DFT results

## monoclinic FeS₂V (space group C2/c, monoclinic)
r2SCAN+rVV10 results
volume of the unit cell: 490.2 Å³
number of atoms in the cell: 32

## tetragonal MoO₆W (space group P4mm, tetragonal)
DFT-PBEsol results
unit cell volume: 111.5 Å³
number of formula units Z: 1

## rhombohedral CsCu₅O₃ (space group R3̄m, rhombohedral)
r2SCAN+U+rVV10 results
volume of the conventional unit cell (hexagonal axes): 1121 Å³
number of formula units Z: 6
volume per atom: 20.76 Å³

## monoclinic HfO₈Zr₃ (space group C2/m, monoclinic)
MACE-MPA-0 (machine-learned potential) results
volume of the conventional unit cell (24 atoms): 271.2 Å³
volume per atom: 11.30 Å³

## CsPd2P2 (space group I4/mmm)
DFT-r2SCAN results
cell volume: 243.0 Å³
number of formula units Z: 2
volume per atom: 24.30 Å³

## Tl3WO7 (space group Cmcm)
DFT-r2SCAN results
cell volume V (44 atoms): 610.3 Å³
volume per atom: 13.87 Å³

## InScSi2O7 (space group C2)
DFT-PBE results
unit cell volume (22 atoms): 267.1 Å³

## rhombohedral CoNiSi₄ (space group R3̄m, rhombohedral)
DFT-PBEsol results
unit cell volume (hexagonal axes, Z = 3): 227.6 Å³

## tetragonal Cu₂O₄Ti (space group I4₁/a, tetragonal)
r2SCAN+U results
volume of the unit cell: 262.9 Å³
number of atoms in the cell: 28

## triclinic Bi₂GaSnTe₆ (space group P1̄, triclinic)
r2SCAN+rVV10 results
unit cell volume: 2059 Å³
number of formula units Z: 6
volume per atom: 34.31 Å³

## Mg8ZnSe9 (space group P3m1)
r2SCAN+rVV10 results
unit-cell volume (72 atoms): 1446 Å³

## K3Cr4F12 (space group Pm)
r2SCAN+U results
volume of the unit cell (Z = 1): 274.6 Å³